First-principles data

## LiCa$_{3}$Ni (space group Pnma, #62), spin-orbit: if heavy
DFT (r2SCAN) results
logarithmic mean energy of the phonons that couple: 11.9 meV
product of λ and the phonons' mean square energy in r2SCAN, with any correction for spin-orbit coupling: 52 meV²

## La$_{2}$Cu$_{15}$Al$_{2}$ (space group R$\bar{3}$m, #166)
DFT (PBEsol) results
logarithmic mean energy of the phonons that couple: 12.2 meV
London penetration depth without defects: 68 nm
coherence length without defects: 384 nm
product of λ and the phonons' mean square energy: 127 meV²

## Sc$_{5}$S$_{4}$Cl$_{2}$ (space group P$\bar{3}$m1, #164)
DFT (PBEsol) results
logarithmic mean energy of the phonons that couple: 17.3 meV
London penetration depth without defects: 60 nm
coherence length without defects: 79 nm
spread of the superconducting gap over the Fermi surface: 56 %
product of λ and the phonons' mean square energy: 308 meV²